Calculated properties

compound & space group & method & result \\
\hline
Sn3Ca2O8 & P63mc & r2SCAN & mean phonon frequency (Ca) 235 cm-1; mean phonon frequency (Sn) 203 cm-1; mean phonon frequency (O) 436 cm-1 \\
AlAuHf & F-43m & r2SCAN & mean phonon frequency (Hf) 131 cm-1; mean phonon frequency (Au) 119 cm-1; mean phonon frequency (Al) 266 cm-1 \\
InCdSbTe & R3m & r2SCAN+rVV10 & mean phonon frequency (Cd) 94 cm-1; mean phonon frequency (In) 114 cm-1; mean phonon frequency (Sb) 122 cm-1; mean phonon frequency (Te) 106 cm-1 \\
GaSrBaGeN & P21/m & r2SCAN+rVV10 & mean phonon frequency 175 cm-1; Debye temperature of the mean phonon frequency 335 K; widest phonon gap 253 cm-1; zero point energy 32.5 meV/atom; isochoric specific heat at 298 K 0.302 J/(g K) \\